Simulation summary

1. ZnTi(BO3)2 [R-3, #148], compare: mixture: RPBE against the same mixture RPBE reaction energy for formation from the competing phases 59 meV/atom
2. BaCu [P63/mmc], compare: mixture: RPBE against the same mixture RPBE reaction energy for formation from the competing phases -56 meV/atom
3. Bi2PtTeSe4 [P3m1, #156], compare: mixture: RPBE against the same mixture RPBE reaction energy for formation from the competing phases 35 meV/atom
4. PdBe12 [I4/mmm, #139], compare: mixture: RPBE against the same mixture RPBE reaction energy for formation from the competing phases 78 meV/atom
5. Ti7Ni16Si6 [Fm-3m, #225], compare: mixture: RPBE against the same mixture RPBE reaction energy for formation from the competing phases 41 meV/atom
6. MoPt2 [Immm], compare: mixture: RPBE against the same mixture RPBE reaction energy for formation from the competing phases -68 meV/atom
7. LiPdH [P4/mmm, #123], compare: mixture: RPBE against the same mixture RPBE reaction energy for formation from the competing phases -11 meV/atom